Calculated properties

B vacancy in Ca2B6O11 (P21/c) (site 4e at 0.2 0.24 0.31) was studied in r²SCAN with HSE06 band edges (remark: further charges may be stable), where its ZPL energy for electron capture by the -2 charge state equals 4.44 eV, its Franck–Condon shift for electron capture at charge -2 equals 1.88 eV, its mean phonon energy of the q → q − 1 electron-capture transition with q = -2 equals 92 meV, its HR factor S, lower limit (e⁻ capture, charge state -2) equals 20.5, its classical barrier for nonradiative electron capture in the -2 charge state equals 0.87 eV and its peak emission energy Eem for electron capture at charge -2 (if radiative) equals 2.56 eV.